Simulation summary

[PBEsol] RuNb₂WC₄ [Pmm2, No. 25]: cell volume (8 atoms) = 84.61 Å³
[r2SCAN+rVV10] NbTiSi [P-62m]: cell volume (Z = 3) = 141.7 Å³